According to r²SCAN shifted to the HSE06 gap, V2Te2O9 in Fdd2 has a refractive index at long wavelengths of 2.24, an electronic permittivity of 5.00, a refractive index at 589 nm of 2.33, a birefringence at long wavelengths of 0.060, a birefringence at 589 nm of 0.063 and a Abbe number of 17.
At the r²SCAN+rVV10 shifted to the HSE06 gap level, C7H7NO2S in P21/c shows a refractive index at long wavelengths of 2.03, an electronic permittivity of 4.11, a refractive index at 589 nm of 2.30, a birefringence at long wavelengths of 0.743, a birefringence at 589 nm of 1.143 and a Abbe number of 2.9.
According to r²SCAN+rVV10 shifted to the HSE06 gap, Cs2Na2PuS4 in C2/m has a refractive index at long wavelengths of 2.14, an electronic permittivity of 4.58, a refractive index at 589 nm of 2.39, a birefringence at long wavelengths of 0.160, a birefringence at 589 nm of 0.339 and an onset of direct absorption at 1 per μm of 1.96 eV.
At the r²SCAN shifted to the HSE06 gap level, Eu2BiInO7 in Imma shows a refractive index at long wavelengths of 2.14, an electronic permittivity of 4.60, a refractive index at 589 nm of 2.28, a birefringence at long wavelengths of 0.068, a birefringence at 589 nm of 0.079 and an onset of direct absorption at 1 per μm of 2.40 eV.
According to r²SCAN shifted to the HSE06 gap, AgVS2 in C2/m has a refractive index at long wavelengths of 3.16, an electronic permittivity of 9.99, a refractive index at 589 nm of 3.90, a birefringence at long wavelengths of 0.138, a birefringence at 589 nm of 1.079 and an onset of direct absorption at 1 per μm of 1.57 eV.
At the r²SCAN shifted to the HSE06 gap level, Ba2ScO3F in P4/nmm shows a refractive index at long wavelengths of 1.87, an electronic permittivity of 3.50, a refractive index at 589 nm of 1.90, a birefringence at long wavelengths of 0.013, a birefringence at 589 nm of 0.014 and a Abbe number of 41.
At the r²SCAN shifted to the HSE06 gap level, MgP6N12H4 in Cmce shows a refractive index at long wavelengths of 1.93, an electronic permittivity of 3.71, a refractive index at 589 nm of 1.95, a birefringence at long wavelengths of 0.040, a birefringence at 589 nm of 0.046 and a Abbe number of 51.
According to r²SCAN+U shifted to the HSE06 gap, Ta2VO6 in C2/m has a refractive index at long wavelengths of 2.09, an electronic permittivity of 4.35, a refractive index at 589 nm of 2.16, a birefringence at long wavelengths of 0.177, a birefringence at 589 nm of 0.214 and an onset of direct absorption at 1 per μm of 2.80 eV.
At the r²SCAN+rVV10 shifted to the HSE06 gap level, Cs6NiSi2S8 in P-1 shows a refractive index at long wavelengths of 1.87, an electronic permittivity of 3.51, a refractive index at 589 nm of 1.92, a birefringence at long wavelengths of 0.102, a birefringence at 589 nm of 0.119 and a Abbe number of 26.
According to r²SCAN+rVV10 shifted to the HSE06 gap, YMgInSe3 in Cmcm has a refractive index at long wavelengths of 2.67, an electronic permittivity of 7.15, a refractive index at 589 nm of 2.96, a birefringence at long wavelengths of 0.062, a birefringence at 589 nm of 0.122 and an onset of direct absorption at 1 per μm of 2.74 eV.
At the r²SCAN+rVV10 shifted to the HSE06 gap level, C17H14O2 in Cc shows a refractive index at long wavelengths of 1.98, an electronic permittivity of 3.91, a refractive index at 589 nm of 2.21, a birefringence at long wavelengths of 0.769, a birefringence at 589 nm of 1.168 and an onset of direct absorption at 1 per μm of 2.70 eV.
At the r²SCAN shifted to the HSE06 gap level, Ca2Ti3O8 in P63mc shows a refractive index at long wavelengths of 2.07, an electronic permittivity of 4.27, a refractive index at 589 nm of 2.13, a birefringence at long wavelengths of 0.196, a birefringence at 589 nm of 0.222 and a Abbe number of 23.
According to r²SCAN+rVV10 shifted to the HSE06 gap, Cs2TcBr5F in I4mm has a refractive index at long wavelengths of 1.93, an electronic permittivity of 3.71, a refractive index at 589 nm of 2.02, a birefringence at long wavelengths of 0.123, a birefringence at 589 nm of 0.167 and a Abbe number of 11.
At the r²SCAN shifted to the HSE06 gap level, ordered Mg0.75Zn0.25O in P4/mmm shows a refractive index at long wavelengths of 1.78, an electronic permittivity of 3.17, a refractive index at 589 nm of 1.80, a birefringence at long wavelengths of 0.010, a birefringence at 589 nm of 0.012 and a Abbe number of 51.
At the r²SCAN+rVV10 shifted to the HSE06 gap level, 6H-rubidium magnesium chloride in P63/mmc shows a refractive index at long wavelengths of 1.67, an electronic permittivity of 2.81, a refractive index at 589 nm of 1.69, a birefringence at long wavelengths of 0.002, a birefringence at 589 nm of 0.002 and a Abbe number of 52.
According to r²SCAN+rVV10 shifted to the HSE06 gap, YbBr3 in R-3 has a refractive index at long wavelengths of 1.98, an electronic permittivity of 3.94, a refractive index at 589 nm of 2.21, a birefringence at long wavelengths of 0.006, a birefringence at 589 nm of 0.008 and an onset of direct absorption at 1 per μm of 2.53 eV.